Simulation summary

When Ca2CuGa (P21/m) is calculated with r2SCAN meta-GGA, the energy above hull is 31 meV/atom, the cohesive energy is 3.03 eV/atom, the states at Fermi level is 0.50 per eV per atom, the unenhanced Sommerfeld coefficient is 4.68 mJ/(mol K²) and the density is 3.52 g/cm³.

We ran PBEsol+DMFT on CaPd2Pt2Ag intermetallic (Imm2, no. 44) and found that its electronic heat capacity coefficient γ is 6.330 mJ/(mol K²).

When Ca3SnN (Pm-3m) is calculated with r2SCAN meta-GGA, the energy above hull is 0.0 meV/atom, the cohesive energy is 3.81 eV/atom, the states at Fermi level is 0.60 per eV per atom, the unenhanced Sommerfeld coefficient is 7.10 mJ/(mol K²), the density is 3.60 g/cm³ and the formation energy with spin-orbit coupling is -0.950 eV/atom.

When TiIr3Ga2 intermetallic (Cmmm, no. 65) is calculated with r2SCAN meta-GGA, the energy above hull is 89 meV/atom, the cohesive energy is 5.94 eV/atom, the states at Fermi level is 0.35 per eV per atom, the unenhanced Sommerfeld coefficient is 4.98 mJ/(mol K²), the density is 14.83 g/cm³ and the formation energy with spin-orbit coupling is -0.626 eV/atom.

We ran r2SCAN meta-GGA on Sc2Pt4Ga3 intermetallic (C2/m, no. 12) and found that its energy above hull is 96 meV/atom, its cohesive energy is 5.35 eV/atom, its states at Fermi level is 0.26 per eV per atom, its unenhanced Sommerfeld coefficient is 5.40 mJ/(mol K²), its density is 11.76 g/cm³ and its formation energy with spin-orbit coupling is -0.954 eV/atom.

When Co-doped PtAl (Co on 1/12 Pt sites) is calculated with r2SCAN meta-GGA, the volume change on forming from the elements is -6.59 %, the heat of formation is -1.05 eV/atom and the energy above competing phases is 0.018 eV/atom.

When IrNi12Ga3 (P4/mmm) is calculated with PBEsol+DMFT, the electronic heat capacity coefficient γ is 71.14 mJ/(mol K²).

We ran r2SCAN meta-GGA on V4MoRu intermetallic (P4/mmm, no. 123) and found that its energy above hull is 10 meV/atom, its cohesive energy is 5.37 eV/atom, its states at Fermi level is 0.46 per eV per atom, its unenhanced Sommerfeld coefficient is 6.60 mJ/(mol K²) and its density is 8.19 g/cm³.

When the titanium tantalum nitride TiTaN2 (P4/mmm, no. 123) is calculated with r2SCAN meta-GGA, the energy above hull is 154 meV/atom, the cohesive energy is 7.05 eV/atom, the states at Fermi level is 0.42 per eV per atom, the unenhanced Sommerfeld coefficient is 3.96 mJ/(mol K²), the density is 10.56 g/cm³ and the formation energy with spin-orbit coupling is -1.491 eV/atom.

We ran r2SCAN meta-GGA on Mg3Ni2CuIn3 (P-62m) and found that its energy above hull is 85 meV/atom, its cohesive energy is 2.94 eV/atom, its states at Fermi level is 0.27 per eV per atom, its unenhanced Sommerfeld coefficient is 5.76 mJ/(mol K²) and its density is 6.51 g/cm³.

When Ba2CuAu3Sn4 intermetallic (P-4m2, no. 115) is calculated with r2SCAN meta-GGA, the energy above hull is 23 meV/atom, the cohesive energy is 3.70 eV/atom, the states at Fermi level is 0.40 per eV per atom, the unenhanced Sommerfeld coefficient is 9.4 mJ/(mol K²), the density is 9.07 g/cm³ and the formation energy with spin-orbit coupling is -0.577 eV/atom.

When the calcium magnesium platinum germanide Ca2MgPt4Ge3 (P-4m2, no. 115) is calculated with r2SCAN meta-GGA, the energy above hull is 23 meV/atom, the cohesive energy is 4.90 eV/atom, the states at Fermi level is 0.56 per eV per atom, the unenhanced Sommerfeld coefficient is 13.2 mJ/(mol K²), the density is 9.70 g/cm³ and the formation energy with spin-orbit coupling is -0.855 eV/atom.

We ran r2SCAN meta-GGA on ordered In0.3Ga0.7 (C2/m, no. 12) and found that its energy above hull is 91 meV/atom, its cohesive energy is 2.62 eV/atom, its states at Fermi level is 0.37 per eV per atom, its unenhanced Sommerfeld coefficient is 0.88 mJ/(mol K²) and its density is 6.53 g/cm³.

We ran r2SCAN meta-GGA on La2MnIr4As3 (P-4m2) and found that its energy above hull is 62 meV/atom, its cohesive energy is 5.68 eV/atom, its states at Fermi level is 0.45 per eV per atom, its unenhanced Sommerfeld coefficient is 10.6 mJ/(mol K²), its density is 11.91 g/cm³ and its formation energy with spin-orbit coupling is -0.844 eV/atom.

When CaLa5Zn4 intermetallic (P4/mmm, no. 123) is calculated with r2SCAN meta-GGA, the energy above hull is 18 meV/atom, the cohesive energy is 3.02 eV/atom, the states at Fermi level is 0.89 per eV per atom, the unenhanced Sommerfeld coefficient is 20.9 mJ/(mol K²) and the density is 5.63 g/cm³.

When Y2AlSn intermetallic (P21/m, no. 11) is calculated with r2SCAN meta-GGA, the energy above hull is 58 meV/atom, the cohesive energy is 4.48 eV/atom, the states at Fermi level is 0.65 per eV per atom, the unenhanced Sommerfeld coefficient is 6.16 mJ/(mol K²), the density is 5.09 g/cm³ and the formation energy with spin-orbit coupling is -0.709 eV/atom.

When the calcium cobalt arsenide CaCo2As2 (P4/nmm, no. 129) is calculated with PBEsol+DMFT, the electronic heat capacity coefficient γ is 12.355 mJ/(mol K²).

We ran r2SCAN meta-GGA on MgTi2Pt9 (P4/mmm) and found that its energy above hull is 0.0 meV/atom, its cohesive energy is 6.05 eV/atom, its states at Fermi level is 0.55 per eV per atom, its unenhanced Sommerfeld coefficient is 15.5 mJ/(mol K²), its density is 17.23 g/cm³ and its formation energy with spin-orbit coupling is -0.844 eV/atom.

When the zirconium nitride Zr2N (R-3m, no. 166) is calculated with DFT (PBEsol), the lowest optical phonon at the zone centre (negative if imaginary) is 162.6 cm⁻¹, the mean linear thermal expansion coefficient at 300 K is 5.712 10⁻⁶/K, the mean Grüneisen parameter at 300 K is 1.198, the heat capacity at constant pressure at 300 K is 64.65 J/(mol K) and the entropy at 298.15 K is 71.88 J/(mol K).

We ran r²SCAN, quasi-harmonic to first order, at constant pressure, with the electrons' part, if any on Rh4As3 (Pnma) and found that its heat capacity at constant pressure at 300 K by r2SCAN is 168.7 J/(mol K).

When the cesium potassium molybdenum fluoride Cs2KMoF6 (Fm-3m, no. 225) is calculated with r²SCAN+U, the vibrational entropy (50 K) is 63 J/(mol K), the vibrational entropy (100 K) is 150 J/(mol K), the vibrational entropy (200 K) is 275 J/(mol K), the vibrational entropy (298 K) is 361 J/(mol K), the vibrational entropy (600 K) is 526 J/(mol K) and the vibrational entropy (1000 K) is 651 J/(mol K).

We ran r2SCAN meta-GGA on Sc2Au4ZnSn intermetallic (R-3m, no. 166) and found that its energy above hull is 81 meV/atom, its cohesive energy is 3.93 eV/atom, its states at Fermi level is 0.44 per eV per atom, its unenhanced Sommerfeld coefficient is 8.24 mJ/(mol K²), its density is 11.94 g/cm³ and its formation energy with spin-orbit coupling is -0.636 eV/atom.

When Fe4CoGa5 intermetallic (P4/mmm, no. 123) is calculated with PBEsol+DMFT, the electronic heat capacity coefficient γ is 56.71 mJ/(mol K²).

When the iron cobalt germanide FeCo5Ge3 (P63/mcm, no. 193) is calculated with PBEsol+DMFT, the electronic heat capacity coefficient γ is 29.394 mJ/(mol K²).

We ran r2SCAN meta-GGA on Sc3Ni4Zn2 intermetallic (C2/m, no. 12) and found that its energy above hull is 72 meV/atom, its cohesive energy is 4.15 eV/atom, its states at Fermi level is 0.59 per eV per atom, its unenhanced Sommerfeld coefficient is 12.60 mJ/(mol K²) and its density is 6.05 g/cm³.

When LaFe2Al3 intermetallic (P6/mmm, no. 191) is calculated with r2SCAN meta-GGA, the energy above hull is 119 meV/atom, the cohesive energy is 4.27 eV/atom, the states at Fermi level is 0.59 per eV per atom, the unenhanced Sommerfeld coefficient is 8.28 mJ/(mol K²) and the density is 5.13 g/cm³.

We ran r2SCAN meta-GGA on the tantalum chromium boride Ta3CrB8 (P6/mmm, no. 191) and found that its energy above hull is 48 meV/atom, its cohesive energy is 7.03 eV/atom, its states at Fermi level is 0.22 per eV per atom, its unenhanced Sommerfeld coefficient is 6.4 mJ/(mol K²), its density is 10.66 g/cm³ and its formation energy with spin-orbit coupling is -0.615 eV/atom.

When Co4NiBe3GeSi (R3m, no. 160) is calculated with r²SCAN, harmonic, the ratio of the lowest phonon gap's upper edge to its lower (1 if there is no gap) by r2SCAN is 1.21, the zero-point energy by r2SCAN is 56.8 meV per atom, the vibrational entropy at 298 K by r2SCAN is 199 J/(mol K) and the harmonic heat capacity per volume at 298 K by r2SCAN is 3.54 MJ/(m³·K).

When orthorhombic TaNi3 (+2% strain applied along the [100] axis) is calculated with PBEsol+DMFT, the electronic heat capacity coefficient γ is 6.696 mJ/(mol K²).

When Ti2Mo5 intermetallic (R-3m, no. 166) is calculated with PBEsol+DMFT, the electronic heat capacity coefficient γ is 13.748 mJ/(mol K²).

We ran PBEsol+DMFT on Ta2Nb2Mn3Fe intermetallic (Pmm2, no. 25) (superlattice with 4/4 periodicity) and found that its electronic heat capacity coefficient γ is 20.248 mJ/(mol K²).

We ran r2SCAN meta-GGA on Ca2LaSc intermetallic (P4mm, no. 99) and found that its energy above hull is 94 meV/atom, its cohesive energy is 2.94 eV/atom, its states at Fermi level is 0.87 per eV per atom, its unenhanced Sommerfeld coefficient is 8.20 mJ/(mol K²) and its density is 2.98 g/cm³.